[r2SCAN+rVV10] cesium chromium tin chloride Cs2CrSnCl6 (space group I4/mmm): unit cell volume = 580.4 Å³, number of atoms in the cell = 20
[r²SCAN] NbSiCSn (space group P3m1): cell volume V (Z = 2) = 135.5 Å³
[r²SCAN] zirconium sulfide ZrS2 (space group Pca21): cell volume (12 atoms) = 242.6 Å³
[mBEEF] Ru4CuAl3 intermetallic (space group P4/mmm): unit-cell volume (8 atoms) = 103.3 Å³, volume per atom = 12.92 Å³
[PBEsol] Fe2Pd3Ni3 intermetallic (space group Pm): unit cell volume (Z = 1) = 98.61 Å³
[PBEsol] GaAg3 intermetallic (space group P-6m2): unit-cell volume = 65.98 Å³, number of formula units Z = 1, volume per atom = 16.49 Å³
[MACE-MPA-0 (machine-learned potential)] K3NaTe2O8 (space group P-3m1): volume of the conventional unit cell (14 atoms) = 262.4 Å³
[LDA] Cd2ZnTe3 (space group I-4m2): cell volume V (12 atoms) = 367.6 Å³, volume per atom = 30.64 Å³
[BEEF-vdW] TiRhNiAl intermetallic (space group F-43m): volume of the conventional unit cell = 220.3 Å³, number of formula units Z = 4
[PBE] Zr6B2S7 (space group P-31m): cell volume V (Z = 1) = 332.1 Å³, volume per atom = 22.14 Å³
[HSE06+D3] C6H12N2S4 (space group P-1): conventional cell volume = 261.8 Å³, number of atoms in the cell = 24
[r2SCAN+rVV10] Zn3As2O6 (space group Pbam): unit-cell volume = 674.1 Å³, number of formula units Z = 4
[PBEsol] barium copper palladium oxide BaCuPd2O4 (space group Ama2): volume of the unit cell (32 atoms) = 407.5 Å³
[r²SCAN] wurtzite CdO: unit cell volume = 65.00 Å³, number of atoms in the cell = 4
[r²SCAN] calcium niobium oxide CaNb2O4 (space group Pbcm): unit cell volume (28 atoms) = 351.7 Å³
[LAK] strontium magnesium fluoride SrMgF4 (space group P21): cell volume = 951.1 Å³, number of atoms in the cell = 72, volume per atom = 13.21 Å³
[HSE06] Ba2MgS2BrCl (space group I4mm): unit-cell volume = 400.5 Å³, number of formula units Z = 2
[SevenNet-0 (machine-learned potential)] CdSiP2 chalcopyrite: unit cell volume (16 atoms) = 346.8 Å³
[HSE06+D3(BJ)] As4SO3 (space group P1): cell volume (8 atoms) = 142.5 Å³
[PET-MAD-S 1.6 (machine-learned potential)] hafnium tin oxide HfSn3O8 (space group Pmmm): cell volume V (Z = 1) = 146.5 Å³
[r²SCAN] Rb2GeF6 (space group Cc): unit cell volume (Z = 4) = 680.4 Å³, volume per atom = 18.90 Å³
[PBEsol] ZrNb2Mo2 (space group Cmcm): unit cell volume = 344.4 Å³, number of atoms in the cell = 20, volume per atom = 17.22 Å³
[r²SCAN] chalcopyrite MgSiAs2: cell volume = 373.9 Å³, number of atoms in the cell = 16
[HSE06] InSb-IV (space group Cmcm): cell volume (Z = 12) = 672.4 Å³
[r2SCAN+rVV10] SrLaPS (space group R3m): unit cell volume (hexagonal axes, Z = 3) = 333.2 Å³, volume per atom = 27.77 Å³
[r²SCAN] calcium chromium oxide Ca2Cr2O5 (space group P4/mmm) (remark: not the ground state): cell volume V = 106.1 Å³, number of formula units Z = 1
[r2SCAN+rVV10] Mg2MnI4Br2 (space group C2/m): volume of the unit cell = 574.4 Å³, number of formula units Z = 2
[r2SCAN+D3(BJ)-ATM] La3Cu2Zn4 intermetallic (space group C2/m): unit cell volume = 386.8 Å³, number of atoms in the cell = 18, volume per atom = 21.49 Å³
[r2SCAN+rVV10] thallium terbium telluride Tl4TbTe5 (space group R-3m): conventional cell volume (hexagonal axes) = 999.3 Å³, number of atoms in the cell = 30
[PBEsol] silver tin gallium fluoride AgSnGaF6 (space group P3): unit cell volume = 125.2 Å³, number of atoms in the cell = 9, volume per atom = 13.91 Å³
[PBEsol] AlN (space group F-43m): unit cell volume = 84.02 Å³, number of formula units Z = 4, volume per atom = 10.50 Å³
[r2SCAN+rVV10] NiSCl (space group Pmmn): cell volume V (Z = 2) = 107.4 Å³, volume per atom = 17.90 Å³